Simulation summary

| Formula | Space group | Case | Theory | ΔE<sub>f</sub> [eV] |
|---|---|---|---|---|
| LuY<sub>3</sub>La<sub>2</sub>O<sub>9</sub> | P3m1, no. 156 | neutral Y vacancy defect (VY) (site 2 of 3), relative to the pure elements, supercell of 45 atoms | GGA-PBEsol | 12.93 |
| L21 InCu<sub>2</sub>Ti | - | neutral Ti on the Cu site (TiCu), relative to the pure elements, supercell of 32 atoms | r²SCAN | 0.77 |